According to r2SCAN, Zr4NiN2 in Cmcm has a PDOS(E_F) of zirconium 4d orbitals per eV per atom of Zr of 0.70, a PDOS(E_F) of nickel 3d orbitals per eV per atom of Ni of 0.72 and a PDOS(E_F) of nitrogen 2p orbitals per eV per atom of N of 0.10.

According to r2SCAN, Lu3Pt4 in R-3 has a PDOS(E_F) of lutetium 5d orbitals per eV per atom of Lu of 0.34, a PDOS(E_F) of lutetium 4f orbitals per eV per atom of Lu of 0.002 and a PDOS(E_F) of platinum 5d orbitals per eV per atom of Pt of 0.12.

According to r2SCAN, Co13Ni3 in Amm2 has a PDOS(E_F) of cobalt 3d orbitals per eV per atom of Co of 0.67 and a PDOS(E_F) of nickel 3d orbitals per eV per atom of Ni of 0.47.

According to r2SCAN, TaV in Cmcm has a PDOS(E_F) of tantalum 5d orbitals per eV per atom of Ta of 0.40 and a PDOS(E_F) of vanadium 3d orbitals per eV per atom of V of 0.77.